crystal  space group  functional  remark  result
trigonal BaSn2Te3  P-3m1  rVV10+SOC  -  cell volume V 223.6 Å³; number of formula units Z 1; volume per atom 37.27 Å³
orthorhombic HoFeSi3  Cmmm  r2SCAN meta-GGA  -  unit cell volume (Z = 4) 330.6 Å³; volume per atom 16.53 Å³
orthorhombic Sr3Ca4Bi4  Immm  r²SCAN+rVV10  -  cell volume V 783.6 Å³; number of atoms in the cell 22
Au2Pb  I41/amd  SevenNet-l3i5 (machine-learned potential)  doubtful  unit-cell volume 269.3 Å³; number of atoms in the cell 12
orthorhombic In2Ga4AlP7  Imm2  GFN1-xTB (tight binding)  -  cell volume 646.6 Å³; number of atoms in the cell 28
orthorhombic BaPb5HfO8  Immm  r2SCAN meta-GGA  -  volume of the conventional unit cell 553.8 Å³; number of formula units Z 2
tetragonal Ba2ZrSi2O8  P4bm  DFT (PBEsol)  -  unit cell volume 392.1 Å³; number of formula units Z 2; volume per atom 15.08 Å³
MgZrN2  R-3m  HSE06 hybrid DFT  -  cell volume (hexagonal axes, 12 atoms) 136.4 Å³
orthorhombic Y2PdGe6  Amm2  r2SCAN meta-GGA  -  unit cell volume 360.2 Å³; number of formula units Z 2
tetragonal Ca2CuFeO4  P4/mmm  PBE+rVV10L  -  unit cell volume (8 atoms) 96.36 Å³; volume per atom 12.05 Å³
RbLi2AsBr6  R-3  DFT-LDA  -  unit cell volume (hexagonal axes) 886.6 Å³; number of formula units Z 3; volume per atom 29.55 Å³
monoclinic K2H2S  C2/c  WC  -  unit-cell volume 394.1 Å³; number of formula units Z 4
AgCdGaTe3  Cm  r²SCAN+rVV10  -  conventional cell volume 380.0 Å³; number of formula units Z 2
orthorhombic AlMoN2  Pmma  MACE-MPA-0 (machine-learned potential)  -  unit cell volume (Z = 2) 76.68 Å³
orthorhombic Cs5MnS4  I222  DFT (PBE)  -  unit cell volume (20 atoms) 835.6 Å³
rhombohedral HfNiSi4  R-3m  DFT (PBE)  -  cell volume V (hexagonal axes) 282.2 Å³; number of formula units Z 3; volume per atom 15.68 Å³